[PBE0] α-quartz SiO2 (P3221), Al on Si's site next to C on Si's site: trap level Et − Ev (1+/0) = 0.84 eV, trap level Et − Ev (0/1-) = 2.43 eV
[HSE] amorphous HfO2, Ga on Hf's site, mean over sites (remark: this method failed its lab check; a learned potential made the glass): trap level Et − Ev (0/1-) = 1.05 eV, trap depth Ec − Et (0/1-) = 4.57 eV, trap level Et − Ev (1-/2-) = 5.17 eV, trap depth Ec − Et (1-/2-) = 0.45 eV, trap level Et − Ev (2-/3-) = 3.88 eV, trap depth Ec − Et (2-/3-) = 1.74 eV
[r²SCAN+rVV10 with HSE06 band edges] SnPO₃F (P2₁/c, #14), vacant oxygen site, 4e site (0.24, 0.58, 0.98) (remark: further charges may be stable): trap level Et − Ev (2+/0) = 1.49 eV, trap depth Ec − Et (2+/0) = 2.96 eV
[r²SCAN with HSE06 band edges] ZnGeAsP (Cc), C on P's site: trap level Et − Ev (0/1-) = 0.03 eV, trap depth Ec − Et (0/1-) = 1.58 eV
[r²SCAN with HSE06 band edges] ZnBe₂S₃ (Fdd2, #43), hydrogen interstitial defect: trap level Et − Ev (1+/1-) = 2.28 eV, trap depth Ec − Et (1+/1-) = 1.82 eV
[HSE] Ag2GaBO4 (I-4), Be on B's site (remark: further charges may be stable): trap level Et − Ev (0/1-) = 0.71 eV, trap depth Ec − Et (0/1-) = 1.36 eV
[HSE] InGa₂N₃ (Cmc2₁, #36), vacant nitrogen site, site at 0 0.19 0.59, multiplicity 4, Wyckoff letter a (remark: further charges may be stable): trap level Et − Ev (3+/1+) = 0.28 eV, trap depth Ec − Et (3+/1+) = 1.88 eV, trap level Et − Ev (1+/0) = 2.15 eV, trap depth Ec − Et (1+/0) = 0.02 eV
[DD-RSH-CAM] zinc-blende CdS (F-43m), interstitial W (remark: further charges may be stable): trap level Et − Ev (4+/3+) = 1.16 eV, trap depth Ec − Et (4+/3+) = 1.52 eV, trap level Et − Ev (2+/1+) = 2.01 eV, trap depth Ec − Et (2+/1+) = 0.67 eV
[r²SCAN] amorphous GeO₂, phosphorus at the oxygen position, mean across sites (remark: the same calculation in HSE06 failed its lab check; a learned potential made the glass): trap level Et − Ev (1+/0) = 2.44 eV, trap level Et − Ev (0/1-) = 2.95 eV, trap level Et − Ev (1+/1-) = 2.70 eV
[r²SCAN with HSE06 band edges] MgZn3S4 (I-42m), Al on Zn's site, site 2b at 0 0 0.5: trap level Et − Ev (1+/0) = 3.57 eV, trap depth Ec − Et (1+/0) = 0.05 eV
[DD-RSH-CAM] BaSbO(BO₃) (Pnma, #62), antisite barium on the antimony sublattice: trap level Et − Ev (3+/0) = 2.67 eV, trap depth Ec − Et (3+/0) = 3.41 eV, trap level Et − Ev (0/1-) = 2.73 eV, trap depth Ec − Et (0/1-) = 3.35 eV
[DD-RSH-CAM] delafossite LaCuO2 (R-3m), Co on Cu's site: trap level Et − Ev (1+/0) = 2.42 eV, trap depth Ec − Et (1+/0) = 2.35 eV, trap level Et − Ev (0/2-) = 4.50 eV, trap depth Ec − Et (0/2-) = 0.27 eV, trap level Et − Ev (2-/3-) = 4.69 eV, trap depth Ec − Et (2-/3-) = 0.07 eV
[r²SCAN with HSE06 band edges] Ho2Si4CN6 (P21/c), Ho vacancy, site 4e at 0.17 0.07 0.91 (remark: 4f levels left out): trap level Et − Ev (2-/3-) = 1.81 eV, trap depth Ec − Et (2-/3-) = 2.62 eV
[HSE] Sn₂(SO₄)₃ (P1̄, #2), chlorine at the oxygen position, 2i site at (0.32, 0.39, 0.86): trap level Et − Ev (1+/1-) = 2.49 eV, trap depth Ec − Et (1+/1-) = 2.13 eV
[HSE] V₂O₃(SeO₃)₂ (P2₁/c, #14), promethium at the vanadium position, 4e site (0.39, 0.13, 0.63) (remark: 4f levels left out): trap level Et − Ev (1+/0) = 1.20 eV, trap depth Ec − Et (1+/0) = 2.10 eV, trap level Et − Ev (0/2-) = 2.07 eV, trap depth Ec − Et (0/2-) = 1.23 eV
[r²SCAN with HSE06 band edges] marcasite FeS2 (Pnnm), P on S's site (remark: further charges may be stable): trap level Et − Ev (0/1-) = 1.00 eV, trap depth Ec − Et (0/1-) = 1.23 eV